Computed values

Cs4(N3)3Br (Im-3)
functional: a learned potential, harmonic, on a structure that the potential relaxed and DFT didn't
upper-to-lower edge frequency ratio of the lowest phonon band gap (machine-learning potential, 1 if no gap): 1.06
E_ZP (ML potential): 75.7 meV per atom
MLIP vibrational entropy S_vib at 298 K: 484 J/(mol K)

ScZr7Co16In8 (Fm-3m)
functional: a learned potential, harmonic, on a structure that the potential relaxed and DFT didn't
upper-to-lower edge frequency ratio of the lowest phonon band gap (machine-learning potential, 1 if no gap): 1.08
E_ZP (ML potential): 32.2 meV per atom
MLIP vibrational entropy S_vib at 298 K: 1005 J/(mol K)

ZnCrF6 (R-3)
functional: harmonic phonons (r²SCAN+U, with PBE+U's Born charges)
vibrational contribution to the entropy at T = 298 K from r2SCAN with a Hubbard U correction: 183.2 J/(mol K)
min ω_ph(q) over cell-doubling q (r2SCAN+U, < 0 if imaginary): 66 cm^-1
upper limit over lower limit of the lowest-frequency gap in the r2SCAN+U phonon spectrum (set to 1 without a gap): 1.04
r2SCAN+U maximum zone-center phonon frequency without the nonanalytic correction: 643 cm^-1
frequency of the most unstable phonon mode from r²SCAN+U (negative, or 0 if all modes are stable): 0 cm^-1
r2SCAN+U frequency of the lowest zone-center optical mode (imaginary reported as negative): 127 cm^-1

VWSi4 (P4/mmm)
functional: PBEsol
entropy (298.15 K): 121.62 J/(mol K)